First-principles data

Within r2SCAN+rVV10 with HSE06 band edges, a S_{Cd} center in wurtzite CdS is found to have a zero phonon line (electron capture at charge +1) of 1.55 eV, a relaxation energy (electron capture at charge +1) of 0.59 eV, a mean phonon energy (electron capture at charge +1) of 19 meV, a classical barrier to nonradiative capture (electron capture at charge +1) of 0.39 eV, an emission peak if radiative (electron capture at charge +1) of 0.96 eV and an emission width at 300 K (electron capture at charge +1) of 0.42 eV.
Within r2SCAN with HSE06 band edges, a Cl_{O} center in V₂O₃(SeO₄)₂ (C2/c, No. 15) (crystallographic site 8f, atomic coordinates (0.15, 0.12, 0.91)) is found to have a zero phonon line (hole capture at charge 0) of 2.48 eV, a relaxation energy (hole capture at charge 0) of 0.65 eV, a mean phonon energy (hole capture at charge 0) of 86 meV, a lower bound on the Huang Rhys factor (hole capture at charge 0) of 7.6, a classical barrier to nonradiative capture (hole capture at charge 0) of 1.30 eV and an emission peak if radiative (hole capture at charge 0) of 1.84 eV.
Within r2SCAN with HSE06 band edges, a Si_{B} center in chalcopyrite CuBSe₂ is found to have a zero phonon line (hole capture at charge -1) of 1.31 eV, a relaxation energy (hole capture at charge -1) of 0.14 eV, a mean phonon energy (hole capture at charge -1) of 37 meV, a lower bound on the Huang Rhys factor (hole capture at charge -1) of 3.8, a classical barrier to nonradiative capture (hole capture at charge -1) of 2.46 eV and an emission peak if radiative (hole capture at charge -1) of 1.17 eV.
Within r2SCAN with HSE06 band edges, a Si_{Be} center in orthorhombic BeSiN₂ (Pna2₁, No. 33) (remark: further charges may be stable) is found to have a zero phonon line (hole capture at charge 0) of 4.68 eV, a relaxation energy (hole capture at charge 0) of 1.71 eV, a mean phonon energy (hole capture at charge 0) of 90 meV, a lower bound on the Huang Rhys factor (hole capture at charge 0) of 19.0, a classical barrier to nonradiative capture (hole capture at charge 0) of 1.30 eV and an emission peak if radiative (hole capture at charge 0) of 2.98 eV.
Interstitial Se in MgCd4Se5 (I-4) was studied in r2SCAN+rVV10 with HSE06 band edges, where its zero phonon line (electron capture at charge +1) equals 1.59 eV, its relaxation energy (electron capture at charge +1) equals 0.28 eV, its mean phonon energy (electron capture at charge +1) equals 25 meV, its lower bound on the Huang Rhys factor (electron capture at charge +1) equals 11.3, its classical barrier to nonradiative capture (electron capture at charge +1) equals 1.50 eV and its emission peak if radiative (electron capture at charge +1) equals 1.31 eV.
Within r2SCAN with HSE06 band edges, a V_{O} center in alpha-PbO2-type GeO₂ (remark: further charges may be stable) is found to have a zero phonon line (hole capture at charge 0) of 2.75 eV, a relaxation energy (hole capture at charge 0) of 1.31 eV, a mean phonon energy (hole capture at charge 0) of 50 meV, a lower bound on the Huang Rhys factor (hole capture at charge 0) of 26.2, a classical barrier to nonradiative capture (hole capture at charge 0) of 0.40 eV and an emission peak if radiative (hole capture at charge 0) of 1.45 eV.
A V_{C} center in rhombohedral Al₄C₃ (on the 6c site with fractional coordinates (0, 0, 0.22)) was studied in r2SCAN with HSE06 band edges (remark: further charges may be stable), where its zero phonon line (hole capture at charge +1) equals 1.57 eV, its relaxation energy (hole capture at charge +1) equals 0.39 eV, its mean phonon energy (hole capture at charge +1) equals 60 meV, its lower bound on the Huang Rhys factor (hole capture at charge +1) equals 6.5, its classical barrier to nonradiative capture (hole capture at charge +1) equals 0.88 eV and its emission peak if radiative (hole capture at charge +1) equals 1.18 eV.
A Cl_{S} center in YPS₄ (I4₁/acd, No. 142) (32g (0.09, 0.11, 0.0)) was studied in r2SCAN with HSE06 band edges (remark: further charges may be stable), where its zero phonon line (hole capture at charge -1) equals 1.83 eV, its relaxation energy (hole capture at charge -1) equals 0.76 eV, its mean phonon energy (hole capture at charge -1) equals 30 meV, its lower bound on the Huang Rhys factor (hole capture at charge -1) equals 25.8, its classical barrier to nonradiative capture (hole capture at charge -1) equals 0.37 eV and its emission peak if radiative (hole capture at charge -1) equals 1.07 eV.
Within r2SCAN with HSE06 band edges, a V_{O} center in majindeite (Mg₂Mo₃O₈) (2a site at (0, 0, 0.08)) (remark: further charges may be stable) is found to have a zero phonon line (electron capture at charge +1) of 1.03 eV, a relaxation energy (electron capture at charge +1) of 0.38 eV, a mean phonon energy (electron capture at charge +1) of 56 meV, a lower bound on the Huang Rhys factor (electron capture at charge +1) of 6.7, a classical barrier to nonradiative capture (electron capture at charge +1) of 0.28 eV and an emission peak if radiative (electron capture at charge +1) of 0.65 eV.
A K_{Ba} center in walstromite (BaCa₂Si₃O₉) was studied in r2SCAN with HSE06 band edges (remark: further charges may be stable), where its zero phonon line (electron capture at charge 0) equals 4.84 eV, its relaxation energy (electron capture at charge 0) equals 1.42 eV, its mean phonon energy (electron capture at charge 0) equals 76 meV, its lower bound on the Huang Rhys factor (electron capture at charge 0) equals 18.5, its classical barrier to nonradiative capture (electron capture at charge 0) equals 2.06 eV and its emission peak if radiative (electron capture at charge 0) equals 3.42 eV.
Within r2SCAN with HSE06 band edges, a V_{N} center in Li₄Ca₂MgSi₂N₆ (C2/m, No. 12) (on the 8j site with fractional coordinates 0.18, 0.14, 0.25) (remark: further charges may be stable) is found to have a zero phonon line (electron capture at charge +2) of 3.59 eV, a relaxation energy (electron capture at charge +2) of 0.96 eV, a mean phonon energy (electron capture at charge +2) of 64 meV, a lower bound on the Huang Rhys factor (electron capture at charge +2) of 15.0, a classical barrier to nonradiative capture (electron capture at charge +2) of 1.79 eV and an emission peak if radiative (electron capture at charge +2) of 2.63 eV.
Within DD-RSH-CAM, a Na_{Si} center in 3C-SiC (remark: further charges may be stable) is found to have a zero phonon line (hole capture at charge -1) of 1.91 eV, a relaxation energy (hole capture at charge -1) of 0.35 eV, a mean phonon energy (hole capture at charge -1) of 76 meV, a lower bound on the Huang Rhys factor (hole capture at charge -1) of 4.6, a classical barrier to nonradiative capture (hole capture at charge -1) of 1.75 eV and an emission peak if radiative (hole capture at charge -1) of 1.56 eV.